Computed values

Task: estimate the MACE-MPA-0+D3(BJ) (machine-learned potential) result for ordered Si$_{1.5}$Ge$_{1.5}$N$_4$ (Pm).
Answer: cell volume V 159.5 Å³ and number of atoms in the cell 14

Task: estimate the DFT-PBE result for zinc-blende SiGe.
Answer: cell volume V 175.3 Å³, number of formula units Z 4 and volume per atom 21.92 Å³

Task: estimate the optPBE-vdW result for GaSc$_3$ (Pm$\bar{3}$m).
Answer: unit cell volume 83.96 Å³ and number of formula units Z 1

Task: estimate the DFT-PBE result for SrTi2HfO6 (R32).
Answer: cell volume V (hexagonal axes) 358.0 Å³ and number of atoms in the cell 30

Q: What does PET-OMat-S (machine-learned potential) give for Ir$_7$Ru (Fm$\bar{3}$m)?
A: The unit cell volume (32 atoms) is 461.0 Å³.

Q: What does DFT (r2SCAN) give for AlB$_3$As$_4$ (Cm)?
A: The cell volume is 254.2 Å³ and the number of atoms in the cell is 16.

Task: estimate the hybrid DFT (HSE06) result for HfNbN3 (Pnma).
Answer: unit cell volume 210.0 Å³, number of atoms in the cell 20 and volume per atom 10.50 Å³

Task: estimate the HSEsol+SOC result for HfBaP$_2$ (C2/m).
Answer: unit cell volume 190.5 Å³ and number of atoms in the cell 8

Task: estimate the DFT (r2SCAN) result for WSn$_3$O$_6$ (R$\bar{3}$).
Answer: conventional cell volume (hexagonal axes) 888.0 Å³ and number of formula units Z 6

Q: What does DFT (r2SCAN) give for Mg$_2$Sn$_2$SeTe$_3$ (R$\bar{3}$m)?
A: The unit-cell volume (hexagonal axes) is 670.8 Å³ and the number of formula units Z is 3.

Task: estimate the DFT (r2SCAN) result for GaTi$_2$B$_2$ (P$\bar{6}$m2).
Answer: conventional cell volume (5 atoms) 59.20 Å³

Q: What does DFT-PBEsol give for CuCaGe (P4/nmm)?
A: The volume of the conventional unit cell is 116.5 Å³ and the number of formula units Z is 2.

Q: What does DFT (r2SCAN) give for AlAuNiNb$_5$ (Fmmm)?
A: The unit cell volume is 1073 Å³ and the number of formula units Z is 8.

Q: What does DFT-PBEsol give for Fe2TeS6 (P42/mnm)?
A: The unit cell volume is 320.8 Å³ and the number of atoms in the cell is 18.

Task: estimate the r²SCAN+rVV10 result for Ta3O6N (Cm).
Answer: unit-cell volume (60 atoms) 820.2 Å³

Q: What does r²SCAN+rVV10 give for Sn$_2$Tl$_2$S$_3$ (C2/c)?
A: The unit-cell volume (Z = 4) is 765.2 Å³ and the volume per atom is 27.33 Å³.